According to r2SCAN+U, Y$_{2}$Co(SO$_{4}$)$_{2}$(TeO$_{3}$)$_{2}$ (space group P$\bar{1}$) has a vib. free energy (50 K) of 79 meV per atom, a vib. free energy (100 K) of 77 meV per atom, a vib. free energy (200 K) of 67 meV per atom, a vib. free energy (298 K) of 49 meV per atom, a vib. free energy (600 K) of -37 meV per atom and a vib. free energy (1000 K) of -205 meV per atom.
According to DFT (r2SCAN), La$_{3}$B$_{2}$N$_{4}$ (space group Immm) has a vib. free energy (50 K) of 75 meV per atom, a vib. free energy (100 K) of 73 meV per atom, a vib. free energy (200 K) of 63 meV per atom, a vib. free energy (298 K) of 46 meV per atom, a vib. free energy (600 K) of -40 meV per atom and a vib. free energy (1000 K) of -209 meV per atom.
At the r2SCAN+U level, MgFe2PdO6 (space group R3) shows a vib. free energy (50 K) of 71 meV per atom, a vib. free energy (100 K) of 70 meV per atom, a vib. free energy (200 K) of 64 meV per atom, a vib. free energy (298 K) of 50 meV per atom, a vib. free energy (600 K) of -25 meV per atom and a vib. free energy (1000 K) of -180 meV per atom.
At the DFT (r2SCAN) level, NaYRuH$_{6}$ (space group F$\bar{4}$3m) shows a vib. free energy (50 K) of 146 meV per atom, a vib. free energy (100 K) of 145 meV per atom, a vib. free energy (200 K) of 139 meV per atom, a vib. free energy (298 K) of 129 meV per atom, a vib. free energy (600 K) of 73 meV per atom and a vib. free energy (1000 K) of -43 meV per atom.
According to DFT (r2SCAN), BaAl2P2 (space group P21/c) has a vib. free energy (50 K) of 42 meV per atom, a vib. free energy (100 K) of 39 meV per atom, a vib. free energy (200 K) of 23 meV per atom, a vib. free energy (298 K) of -2 meV per atom, a vib. free energy (600 K) of -119 meV per atom and a vib. free energy (1000 K) of -333 meV per atom.
At the DFT (r2SCAN) level, LaCdSbO (space group P4/nmm) shows a vib. free energy (50 K) of 28 meV per atom, a vib. free energy (100 K) of 23 meV per atom, a vib. free energy (200 K) of -1 meV per atom, a vib. free energy (298 K) of -35 meV per atom, a vib. free energy (600 K) of -182 meV per atom and a vib. free energy (1000 K) of -437 meV per atom.
At the DFT (r2SCAN) level, Ca$_{4}$ZnO$_{5}$ (space group I4) shows a vib. free energy (50 K) of 53 meV per atom, a vib. free energy (100 K) of 52 meV per atom, a vib. free energy (200 K) of 42 meV per atom, a vib. free energy (298 K) of 24 meV per atom, a vib. free energy (600 K) of -71 meV per atom and a vib. free energy (1000 K) of -255 meV per atom.
According to r2SCAN+rVV10, BaSr$_{2}$Te$_{3}$ (space group P$\bar{3}$m1) has a vib. free energy (50 K) of 16 meV per atom, a vib. free energy (100 K) of 8 meV per atom, a vib. free energy (200 K) of -23 meV per atom, a vib. free energy (298 K) of -66 meV per atom, a vib. free energy (600 K) of -242 meV per atom and a vib. free energy (1000 K) of -536 meV per atom.
At the DFT (r2SCAN) level, ZrCuGe$_{2}$ (space group P4/nmm) shows a vib. free energy (50 K) of 30 meV per atom, a vib. free energy (100 K) of 27 meV per atom, a vib. free energy (200 K) of 10 meV per atom, a vib. free energy (298 K) of -19 meV per atom, a vib. free energy (600 K) of -150 meV per atom and a vib. free energy (1000 K) of -384 meV per atom.
At the DFT (r2SCAN) level, VCo$_{2}$Ni (space group R$\bar{3}$m) shows a vib. free energy (50 K) of 41 meV per atom, a vib. free energy (100 K) of 40 meV per atom, a vib. free energy (200 K) of 28 meV per atom, a vib. free energy (298 K) of 6 meV per atom, a vib. free energy (600 K) of -102 meV per atom and a vib. free energy (1000 K) of -304 meV per atom.
At the DFT (r2SCAN) level, Zn$_{2}$GeS$_{4}$ (space group I$\bar{4}$2m) shows a vib. free energy (50 K) of 41 meV per atom, a vib. free energy (100 K) of 38 meV per atom, a vib. free energy (200 K) of 23 meV per atom, a vib. free energy (298 K) of -2 meV per atom, a vib. free energy (600 K) of -120 meV per atom and a vib. free energy (1000 K) of -334 meV per atom.
According to DFT (r2SCAN), Ca2NbN3 (space group Cmc21) has a vib. free energy (50 K) of 67 meV per atom, a vib. free energy (100 K) of 65 meV per atom, a vib. free energy (200 K) of 57 meV per atom, a vib. free energy (298 K) of 41 meV per atom, a vib. free energy (600 K) of -44 meV per atom and a vib. free energy (1000 K) of -211 meV per atom.
At the DFT (r2SCAN) level, tetragonal pentamolybdenum trisilicide shows a vib. free energy (50 K) of 46 meV per atom, a vib. free energy (100 K) of 44 meV per atom, a vib. free energy (200 K) of 32 meV per atom, a vib. free energy (298 K) of 11 meV per atom, a vib. free energy (600 K) of -94 meV per atom and a vib. free energy (1000 K) of -291 meV per atom.
According to DFT (r2SCAN), NaO2 (space group Pnnm) has a vib. free energy (50 K) of 55 meV per atom, a vib. free energy (100 K) of 52 meV per atom, a vib. free energy (200 K) of 38 meV per atom, a vib. free energy (298 K) of 13 meV per atom, a vib. free energy (600 K) of -100 meV per atom and a vib. free energy (1000 K) of -305 meV per atom.
According to DFT (r2SCAN), CaRu$_{2}$Ge$_{2}$ (space group I4/mmm) has a vib. free energy (50 K) of 34 meV per atom, a vib. free energy (100 K) of 31 meV per atom, a vib. free energy (200 K) of 15 meV per atom, a vib. free energy (298 K) of -13 meV per atom, a vib. free energy (600 K) of -138 meV per atom and a vib. free energy (1000 K) of -364 meV per atom.
According to r2SCAN+rVV10, ordered Mg$_{0.5}$Hg$_{0.5}$Te (space group I$\bar{4}$2d) has a vib. free energy (50 K) of 20 meV per atom, a vib. free energy (100 K) of 11 meV per atom, a vib. free energy (200 K) of -20 meV per atom, a vib. free energy (298 K) of -62 meV per atom, a vib. free energy (600 K) of -235 meV per atom and a vib. free energy (1000 K) of -525 meV per atom.